compound	symmetry	theory	remark	bulk over shear modulus	longitudinal sound speed [km/s]	transverse sound speed [km/s]	mean sound speed [km/s]	Debye temperature [K]	minimum lattice thermal conductivity [W/(m K)]
Sc2RhAg	P4/mmm	r2SCAN meta-GGA	metallic, and in good metals electrons carry most of the heat	4.03	4.62	1.99	2.25	255	0.69
Mg4TiNb3N8	R-3m	r2SCAN meta-GGA	metallic, and in good metals electrons carry most of the heat	1.40	8.98	5.43	6.00	822	2.3
Ba$_{3}$H$_{2}$O$_{5}$Y$_{2}$	Imm2, #44	r2SCAN meta-GGA	-	2.01	4.71	2.57	2.87	323	0.78
SeTeZn$_{2}$	I$\bar{4}$2d, #122	r²SCAN+rVV10	-	2.17	4.15	2.22	2.48	252	0.56
AsSe$_{2}$	C2, #5	r²SCAN+rVV10	-	2.03	2.56	1.39	1.56	155	0.33
Er$_{3}$NiSi$_{3}$	C2/m, #12	r2SCAN meta-GGA	metallic, and in good metals electrons carry most of the heat	1.48	5.02	2.99	3.31	370	0.86
GaC4N2H4Cl3	C2/c	r²SCAN+rVV10	-	2.17	3.48	1.86	2.07	257	0.69
Ca$_{2}$InPd$_{4}$Sn	P$\bar{3}$m1, #164	r2SCAN meta-GGA	metallic, and in good metals electrons carry most of the heat	2.13	3.89	2.09	2.33	253	0.60
IrPtSn2	Pmma	r2SCAN meta-GGA	metallic, and in good metals electrons carry most of the heat	2.83	4.21	2.07	2.32	255	0.63
Cr$_{4}$HfMo	F$\bar{4}$3m, #216	r2SCAN meta-GGA	metallic, and in good metals electrons carry most of the heat	3.29	5.86	2.72	3.07	381	1.1
MgMo$_{2}$O$_{10}$P$_{2}$	P$\bar{1}$, #2	r²SCAN+U	-	1.57	7.06	4.15	4.60	598	1.6
Na2CaCeSe4	P2/m	r²SCAN+rVV10	-	1.65	4.02	2.33	2.58	260	0.55
AgO$_{2}$Rb$_{5}$S	P4/mmm, #123	r²SCAN+rVV10	-	2.53	3.34	1.70	1.90	180	0.38
Ge2RhTb	Immm	r2SCAN meta-GGA	metallic, and in good metals electrons carry most of the heat	2.23	4.68	2.48	2.77	310	0.76
La$_{2}$Y$_{3}$	R$\bar{3}$m, #166	r2SCAN meta-GGA	metallic, and in good metals electrons carry most of the heat	1.44	3.43	2.06	2.28	208	0.39
AlCuSrZn	R3m, #160	r2SCAN meta-GGA	metallic, and in good metals electrons carry most of the heat	1.76	4.57	2.59	2.88	306	0.69
B$_{36}$CSi$_{9}$Y$_{2}$	Cm, #8	r2SCAN meta-GGA	-	1.14	11.5	7.29	8.01	1103	3.1
Sc$_{4}$SeTe$_{5}$	C2/m, #12	r²SCAN+rVV10	-	1.65	3.82	2.21	2.46	239	0.49
CsO$_{8}$SbV$_{2}$	P2$_{1}$/c, #14	r2SCAN meta-GGA	-	1.61	3.45	2.01	2.23	261	0.64
MoO$_{6}$PbSe	P$\bar{1}$, #2	r2SCAN meta-GGA	-	2.17	3.63	1.94	2.17	263	0.69
barium nickel pyrophosphate	P$\bar{1}$, #2	r²SCAN+U	-	1.73	5.08	2.90	3.22	408	1.1
BCaIrN	P4/nmm, #129	r2SCAN meta-GGA	metallic, and in good metals electrons carry most of the heat	2.23	5.74	3.04	3.40	428	1.2
HfP$_{2}$S$_{7}$	Fddd, #70	r²SCAN+rVV10	-	1.33	3.49	2.14	2.36	244	0.52
BHfNiRu$_{2}$	P4/mmm, #123	r2SCAN meta-GGA	metallic, and in good metals electrons carry most of the heat	1.92	5.96	3.31	3.68	466	1.3